HfGeBr4Cl2 (P1), (1-21) surface; r²SCAN; surface energy per unit area: 0.1 J m-2
Bi₂Sr₂O₇(1 2 1) surface (Imma); r²SCAN (remark: may be polar); surface energy per unit area: 1.0 J m-2
AuPdYMg(1 1 0) surface (F4̄3m), 9.6-Å-thick slab; HSE06 (remark: doubtful: it includes the strain energy of another functional's geometry); surface energy per unit area: 1.0 J m-2
SnMgNa₂Te₄(3 1 0) surface (I4̄2m); r2SCAN+rVV10; surface energy per unit area: 0.4 J m-2